DFT results

* Na3Tl2US6 (C2/m): r2SCAN formation energy relative to the convex hull 81 meV per atom, cohesive energy (E_coh) 3.65 eV atom⁻¹, density of states at the Fermi level 0.20 per eV per atom, bare electronic specific heat coefficient γ 5.8 mJ/(mol K²), ρ_calc 5.22 g/cm3, formation enthalpy with spin-orbit coupling -1.091 eV atom⁻¹
* K3PbPu3S8 (R-3m): r²SCAN+rVV10 formation energy relative to the convex hull 44 meV per atom, cohesive energy (E_coh) 4.43 eV atom⁻¹, density of states at the Fermi level 0.78 per eV per atom, bare electronic specific heat coefficient γ 27.8 mJ/(mol K²), ρ_calc 5.22 g/cm3, formation enthalpy with spin-orbit coupling -1.646 eV atom⁻¹
* NbNi14Ge (P4/mmm): r2SCAN formation energy relative to the convex hull 56 meV per atom, cohesive energy (E_coh) 4.79 eV atom⁻¹, density of states at the Fermi level 1.08 per eV per atom, bare electronic specific heat coefficient γ 40.6 mJ/(mol K²), ρ_calc 9.26 g/cm3
* monoclinic PdCrSe4 (C2/m, no. 12): r²SCAN+rVV10 formation energy relative to the convex hull 34 meV per atom, cohesive energy (E_coh) 3.64 eV atom⁻¹, density of states at the Fermi level 0.40 per eV per atom, bare electronic specific heat coefficient γ 5.64 mJ/(mol K²), ρ_calc 6.46 g/cm3
* tetragonal Y2Pt4In3Ge (P-4m2, no. 115): r2SCAN formation energy relative to the convex hull 203 meV per atom, cohesive energy (E_coh) 4.98 eV atom⁻¹, density of states at the Fermi level 0.30 per eV per atom, bare electronic specific heat coefficient γ 7.0 mJ/(mol K²), ρ_calc 11.03 g/cm3, formation enthalpy with spin-orbit coupling -0.760 eV atom⁻¹
* rhombohedral Sc8Ge3PS4 (R-3m, no. 166): r2SCAN formation energy relative to the convex hull 13 meV per atom, cohesive energy (E_coh) 5.33 eV atom⁻¹, density of states at the Fermi level 0.20 per eV per atom, bare electronic specific heat coefficient γ 7.5 mJ/(mol K²), ρ_calc 3.98 g/cm3
* MnNiCuAl (F-43m): r2SCAN formation energy relative to the convex hull 32 meV per atom, cohesive energy (E_coh) 4.19 eV atom⁻¹, density of states at the Fermi level 0.43 per eV per atom, bare electronic specific heat coefficient γ 4.04 mJ/(mol K²), ρ_calc 6.84 g/cm3
* orthorhombic Co6NiRh (Amm2, no. 38): r2SCAN formation energy relative to the convex hull 32 meV per atom, cohesive energy (E_coh) 4.79 eV atom⁻¹, density of states at the Fermi level 0.85 per eV per atom, bare electronic specific heat coefficient γ 16.08 mJ/(mol K²), ρ_calc 9.47 g/cm3
* orthorhombic MnCo2 (Cmcm, no. 63): r2SCAN formation energy relative to the convex hull 16 meV per atom, cohesive energy (E_coh) 4.36 eV atom⁻¹, density of states at the Fermi level 0.44 per eV per atom, bare electronic specific heat coefficient γ 3.12 mJ/(mol K²), ρ_calc 8.17 g/cm3
* orthorhombic La4InSn3 (Pmm2, no. 25): r2SCAN formation energy relative to the convex hull 16 meV per atom, cohesive energy (E_coh) 4.35 eV atom⁻¹, density of states at the Fermi level 0.61 per eV per atom, bare electronic specific heat coefficient γ 11.60 mJ/(mol K²), ρ_calc 6.56 g/cm3, formation enthalpy with spin-orbit coupling -0.871 eV atom⁻¹
* cubic MgNiSn (F-43m, no. 216): r2SCAN formation energy relative to the convex hull 26 meV per atom, cohesive energy (E_coh) 3.46 eV atom⁻¹, density of states at the Fermi level 0.50 per eV per atom, bare electronic specific heat coefficient γ 3.54 mJ/(mol K²), ρ_calc 6.01 g/cm3, formation enthalpy with spin-orbit coupling -0.247 eV atom⁻¹
* PdSn5As4 (I4/mmm): r2SCAN formation energy relative to the convex hull 90 meV per atom, cohesive energy (E_coh) 3.26 eV atom⁻¹, density of states at the Fermi level 0.42 per eV per atom, bare electronic specific heat coefficient γ 9.9 mJ/(mol K²), ρ_calc 7.22 g/cm3, formation enthalpy with spin-orbit coupling -0.068 eV atom⁻¹
* monoclinic MoFe2Pt8 (C2/m, no. 12): r2SCAN formation energy relative to the convex hull 51 meV per atom, cohesive energy (E_coh) 5.76 eV atom⁻¹, density of states at the Fermi level 0.62 per eV per atom, bare electronic specific heat coefficient γ 16.2 mJ/(mol K²), ρ_calc 17.97 g/cm3, formation enthalpy with spin-orbit coupling -0.255 eV atom⁻¹
* tetragonal Hf5FeRh4 (P4/mmm, no. 123): r2SCAN formation energy relative to the convex hull 49 meV per atom, cohesive energy (E_coh) 6.57 eV atom⁻¹, density of states at the Fermi level 0.66 per eV per atom, bare electronic specific heat coefficient γ 15.5 mJ/(mol K²), ρ_calc 13.31 g/cm3, formation enthalpy with spin-orbit coupling -0.755 eV atom⁻¹
* orthorhombic YMg5Au2 (Immm, no. 71): r2SCAN formation energy relative to the convex hull 36 meV per atom, cohesive energy (E_coh) 2.90 eV atom⁻¹, density of states at the Fermi level 0.47 per eV per atom, bare electronic specific heat coefficient γ 8.88 mJ/(mol K²), ρ_calc 5.77 g/cm3, formation enthalpy with spin-orbit coupling -0.478 eV atom⁻¹
* orthorhombic LaScZn10 (Pmmm, no. 47): r2SCAN formation energy relative to the convex hull 38 meV per atom, cohesive energy (E_coh) 2.18 eV atom⁻¹, density of states at the Fermi level 0.33 per eV per atom, bare electronic specific heat coefficient γ 9.2 mJ/(mol K²), ρ_calc 6.93 g/cm3
* monoclinic Ag3MoBr6Cl2 (C2/m, no. 12): r²SCAN+U+rVV10 formation energy relative to the convex hull 69 meV per atom, density of states at the Fermi level 0.68 per eV per atom, bare electronic specific heat coefficient γ 19.3 mJ/(mol K²), ρ_calc 5.16 g/cm3
* orthorhombic NiCu (Cmmm, no. 65): r2SCAN formation energy relative to the convex hull 93 meV per atom, cohesive energy (E_coh) 4.18 eV atom⁻¹, density of states at the Fermi level 0.62 per eV per atom, bare electronic specific heat coefficient γ 2.94 mJ/(mol K²), ρ_calc 9.26 g/cm3
* monoclinic Mg3Pt2Ga4 (C2/m, no. 12): r2SCAN formation energy relative to the convex hull 12 meV per atom, cohesive energy (E_coh) 3.69 eV atom⁻¹, density of states at the Fermi level 0.25 per eV per atom, bare electronic specific heat coefficient γ 5.31 mJ/(mol K²), ρ_calc 8.16 g/cm3, formation enthalpy with spin-orbit coupling -0.581 eV atom⁻¹
* Na4CuPu3S8 (R-3m): r2SCAN formation energy relative to the convex hull 72 meV per atom, cohesive energy (E_coh) 4.18 eV atom⁻¹, density of states at the Fermi level 0.71 per eV per atom, bare electronic specific heat coefficient γ 26.9 mJ/(mol K²), ρ_calc 5.34 g/cm3, formation enthalpy with spin-orbit coupling -1.580 eV atom⁻¹
* hexagonal Mg2Cu7Al12 (P-6, no. 174): r2SCAN formation energy relative to the convex hull 78 meV per atom, cohesive energy (E_coh) 3.65 eV atom⁻¹, density of states at the Fermi level 0.25 per eV per atom, bare electronic specific heat coefficient γ 12.4 mJ/(mol K²), ρ_calc 4.35 g/cm3
* full-Heusler Co2FeAl: r2SCAN formation energy relative to the convex hull 0.0 meV per atom, cohesive energy (E_coh) 4.82 eV atom⁻¹, density of states at the Fermi level 0.23 per eV per atom, bare electronic specific heat coefficient γ 2.12 mJ/(mol K²), ρ_calc 7.36 g/cm3
* hexagonal Ti3Fe2Sn3 (P-62m, no. 189): r2SCAN formation energy relative to the convex hull 95 meV per atom, cohesive energy (E_coh) 4.33 eV atom⁻¹, density of states at the Fermi level 0.35 per eV per atom, bare electronic specific heat coefficient γ 6.56 mJ/(mol K²), ρ_calc 7.39 g/cm3, formation enthalpy with spin-orbit coupling -0.180 eV atom⁻¹
* tetragonal Mg3Pd12Pt (P4/mmm, no. 123): r2SCAN formation energy relative to the convex hull 24 meV per atom, cohesive energy (E_coh) 4.11 eV atom⁻¹, density of states at the Fermi level 1.18 per eV per atom, bare electronic specific heat coefficient γ 44.3 mJ/(mol K²), ρ_calc 10.61 g/cm3, formation enthalpy with spin-orbit coupling -0.357 eV atom⁻¹